Simulation summary

TaNbC2 in P-6m2, neutral Ta-on-Nb antisite, 32-atom cell, from the pure elements
functional: GGA-PBEsol
formation energy: -0.02 eV

ScPtAl in Pnma
functional: PET-OMat, quasi-harmonic to first order, on a structure that the potential relaxed and DFT didn't
mean linear thermal expansion at 300 K by a learned potential: 8.7 10⁻⁶/K
mean Grüneisen parameter at 300 K by a learned potential: 1.43
thermal pressure coefficient at 300 K by a learned potential: 3.08 MPa/K
thermal expansion along a at 300 K by a learned potential: 19.4 10⁻⁶/K
thermal expansion along b at 300 K by a learned potential: 0.1 10⁻⁶/K
thermal expansion along c at 300 K by a learned potential: 6.7 10⁻⁶/K

Ag2HgF4 in I-42d
functional: a learned potential, harmonic, on a structure that the potential relaxed and DFT didn't
lowest optical phonon at Γ (negative if imaginary) by a learned potential: 35 cm⁻¹
highest phonon at Γ without the LO shift by a learned potential: 402 cm⁻¹
lowest phonon among the waves that double the cell (negative if imaginary) by a learned potential: 16 cm⁻¹
most imaginary phonon (negative, or 0 if there is none) by a learned potential: -25 cm⁻¹
top of the phonon spectrum by a learned potential: 403 cm⁻¹

CuAcO2 in Pnma, (011) surface
functional: r2SCAN+rVV10
surface energy: 0.80 J/m²

InY2AlN4 in No. 156, (11-20) facet, 3.6 Å slab
functional: HSE06@PBE
surface electron affinity: 2.06 eV

actinium mononitride (AcN) in No. 225
functional: r2SCAN+rVV10
density: 9.54 g/cm³
energy above competing phases: -165 meV/atom
cohesive energy: 5.67 eV/atom
states at Fermi level: 0.06 per eV per atom

ThSc2W2Al18 in No. 227
functional: r²SCAN
formation energy: -0.28 eV per atom

KNiCrF6 in F-43m
functional: r2SCAN+U+rVV10 fit to orders, Monte Carlo
Curie temperature by the fit to orders: 103 K